Computed values

r²SCAN run on Am₂B₂MgO₆ in C2/m finished: energy above the convex hull = 31 meV/atom, cohesion energy = 6.11 eV per atom, density ρ = 8.28 g/cm3, ΔH_f (incl. SOC) = -2.825 eV per atom